Computed values

r2SCAN predicts that Ta2MnCoIr2Zn2 in P-4m2 has a unscreened plasma energy of free electrons of 2.82 eV, a lowest plasmon of 16.15 eV, a sunlight absorbed by an opaque piece of 49 %, a daylight through a 10 nm film of 22 %, a width of hyperbolic range of 0.00 eV and a mean interband ε2 from 800 to 2500 nm of 27.
r2SCAN+rVV10 shifted to the HSE06 gap predicts that Ba3Al2P4 in Pnma has a refractive index at 589 nm (along a) of 3.30, a refractive index at 589 nm (along b) of 3.26 and a refractive index at 589 nm (along c) of 3.17.
LDA gives hexagonal TiMoTe₄ in P6̄m2 an elastic constant C33 of 60.20 GPa, an elastic constant C44 of 19.06 GPa and a Poisson's ratio (Hill average) of 0.279.
r2SCAN gives cubic CaPdAuSn in F4̄3m a mean Bader basin volume (Ca) of 12.2 Å³, a mean Bader basin volume (Pd) of 21.9 Å³, a mean Bader basin volume (Au) of 24.9 Å³ and a mean Bader basin volume (Sn) of 21.7 Å³.
r2SCAN+rVV10 gives cubic niobium carbide (100)/trigonal platinum diselenide (0001) a work of separation of 0.954 J/m², a shortest distance across of 2.79 Å and a contact potential of -1.24 eV.
r2SCAN gives olivine-type Ca₂GeO₄ a density-of-states mass of the electrons of 0.47 mₑ, a density-of-states mass of the holes of 7.86 mₑ, an electrons' least distance to the next band, among the states near their edge of 1.19 eV, an electron mass in the lightest direction of 0.47 mₑ, an electron mass in the heaviest direction of 0.49 mₑ and a distance from the electrons' edge to the other spin's of 0.00 eV.
r2SCAN+rVV10 gives tetragonal AuAlSe₂ in P4₂/m (T = 600 K) a lattice thermal conductivity (a) of 0.70 W/(m K), a lattice thermal conductivity (b) of 0.70 W/(m K) and a lattice thermal conductivity (c) of 2.1 W/(m K).
r2SCAN gives sternbergite (AgFe₂S₃) a gap slope with pressure of -27.6 meV/GPa, a calculated gap slope with log volume of 0.98 eV, a calculated least direct gap slope with log volume of 0.98 eV, a log moment slope with log volume of 0.29 and a hydrostatic bulk modulus of 35.4 GPa.
r2SCAN+rVV10 gives tetragonal Tl₄TeSe₅ in I4/m a plasma frequency of 3.84 eV, a rms Fermi velocity of 5.49 ×10⁵ m/s, a resistivity times mean free path of 19.3 ×10⁻¹⁶ Ω m², a lowest plasma frequency of 2.97 eV, a highest plasma frequency of 5.16 eV and a resistivity times mean free path along best axis of 11.3 ×10⁻¹⁶ Ω m².
HSE06 gives cubic Fr₂RbScI₆ in Fm3̄m a calculated least direct gap of 3.61 eV, a calculated band gap with spin-orbit coupling of 3.39 eV and a calculated least direct gap with spin-orbit coupling of 3.43 eV.
r2SCAN gives the (001) surface of La5Sn3O in I4/mcm (ending in 2 La over SnO and, on the other side, ending in LaSn2 over 2 La) a mean surface energy of 1.06 J/m² and a mean tensile surface stress averaged over directions of 1.7 N/m.
r2SCAN+D3(BJ)-ATM gives the (110) face of orthorhombic Sn₂OFBr in Cmme (t_film = 5.1 Å) a surface ionization energy of 5.4 eV.